alpha-MoSi2 (I4/mmm) by DFT (r2SCAN) → unit cell volume (6 atoms) 80.28 Å³, volume per atom 13.38 Å³
Li3As (Fm-3m) by DFT (r2SCAN) → volume of the conventional unit cell (16 atoms) 224.5 Å³
Au3RbSe2 (P-3m1) by r2SCANh → volume of the unit cell 179.0 Å³, number of formula units Z 1
HfGeSi4N8 (Pm) by MACE-MPA-0 (machine-learned potential) → unit cell volume (Z = 1) 165.9 Å³
CrF3 (R-3c) by PET-OMATPES (a learned potential that was trained on r2SCAN), at its own relaxed structure and not DFT's → volume of the unit cell (hexagonal axes) 274.6 Å³, number of formula units Z 6
MgNiY2 (Cmmm) by vdW-DF3-opt1 → cell volume (8 atoms) 181.2 Å³
CdKS4SiTl (I222) by DFT (PBEsol) → cell volume V (Z = 2) 375.8 Å³
CdFe2Ti8Zn (I4/mmm) by AM05 → conventional cell volume (24 atoms) 365.0 Å³